monoclinic disilver dichromate (Ag₂Cr₂O₇) [C2/m, #12]
functional: r2SCAN
C46: 0.4 GPa

ZrTiS4 [C2/m]
functional: r²SCAN+rVV10
C11: 43.1 GPa
C12: 11.2 GPa
C13: 32.0 GPa
C22: 148 GPa
C23: 27.9 GPa
C33: 101 GPa

orthorhombic Ba₈RhPdPt₂ [Cmmm, #65]
functional: r2SCAN
C11: 42.3 GPa
C12: 11.6 GPa
C13: 17.3 GPa
C22: 39.0 GPa
C23: 18.2 GPa
C33: 39.4 GPa

La2Pd3ZnAl4 [P-4m2]
functional: r2SCAN
C11: 139 GPa
C12: 61.2 GPa
C13: 87.8 GPa
C33: 119 GPa
C44: 28.3 GPa
C66: 7.8 GPa

tetragonal NiIr₂O₆ [P4₂/mnm, #136]
functional: r²SCAN+U
C11: 282 GPa
C12: 218 GPa
C13: 169 GPa
C33: 508 GPa
C44: 113 GPa
C66: 201 GPa

monoclinic La₃InO₃ [C2/m, #12]
functional: r2SCAN
C44: 34.3 GPa
C55: 37.0 GPa
C66: 38.9 GPa
C15: 5.7 GPa
C25: -6.2 GPa
C35: -3.9 GPa

monoclinic Sc₂Pt₂In₃Ge [Cm, #8]
functional: r2SCAN
C46: -0.7 GPa

ferroelectric tin hexathiohypodiphosphate
functional: r2SCAN
C46: 0.7 GPa

MgCo3B2 [P6/mmm]
functional: r2SCAN
C11: 341 GPa
C12: 149 GPa
C13: 132 GPa
C33: 458 GPa
C44: 154 GPa

tetragonal Sc₂ZrSnB [P4/mmm, #123]
functional: r2SCAN
C11: 221 GPa
C12: 35.7 GPa
C13: 33.3 GPa
C33: 255 GPa
C44: 68.8 GPa
C66: 69.8 GPa

trigonal Sr₄Rh₂ZrO₉ [P321, #150]
functional: r2SCAN
C11: 174 GPa
C12: 67.6 GPa
C13: 70.7 GPa
C33: 250 GPa
C44: 43.3 GPa
C14: 6.2 GPa

YFe2O4 [P-1]
functional: r²SCAN+U
C44: 70.8 GPa
C55: 58.4 GPa
C66: 53.1 GPa
C14: -2.4 GPa
C15: 0.0 GPa
C16: -3.0 GPa

PdTi3S6 [R-3]
functional: r2SCAN
C15: -6.2 GPa

orthorhombic SrCaMgSbAs [Cmc2₁, #36]
functional: r²SCAN+rVV10 and r²SCAN
C44: 26.9 GPa
C55: 31.0 GPa
C66: 37.2 GPa

skutterudite LaOs₄As₁₂
functional: r2SCAN
C11: 281 GPa
C12: 76.6 GPa
C44: 83.1 GPa

monoclinic CH₄Co₂O₇P₂ [C2/c, #15]
functional: r²SCAN+rVV10
C44: 49.7 GPa
C55: 27.0 GPa
C66: 26.0 GPa
C15: -7.1 GPa
C25: 2.3 GPa
C35: 5.1 GPa

CsBC3BrF9 [P213]
functional: r2SCAN
C11: 14.6 GPa
C12: 5.3 GPa
C44: 3.5 GPa

monoclinic Ba₂VO₄ [P2₁/c, #14]
functional: r²SCAN+U
C46: -4.1 GPa

Mg2RhIn3 [Pmma]
functional: r2SCAN
C44: 24.1 GPa
C55: 16.9 GPa
C66: 43.1 GPa

orthorhombic Ga₂AlN₃ [Imm2, #44]
functional: r2SCAN
C11: 397 GPa
C12: 52.5 GPa
C13: 156 GPa
C22: 396 GPa
C23: 156 GPa
C33: 291 GPa

orthorhombic LaYIn₂ [Pmmm, #47]
functional: r2SCAN
C44: 45.2 GPa
C55: 37.7 GPa
C66: 44.2 GPa

pekovite (SrSi₂B₂O₈)
functional: r2SCAN
C44: 71.9 GPa
C55: 69.9 GPa
C66: 62.6 GPa

CeMnBr6 [P-31m]
functional: r²SCAN+U+rVV10
C11: 20.7 GPa
C12: 5.5 GPa
C13: 3.9 GPa
C33: 58.7 GPa
C44: 1.7 GPa
C15: 0.3 GPa

rhombohedral Sr₆YSc(BO₃)₆ [R-3, #148]
functional: r2SCAN
C11: 128 GPa
C12: 44.1 GPa
C13: 47.8 GPa
C33: 177 GPa
C44: 48.0 GPa
C14: -3.2 GPa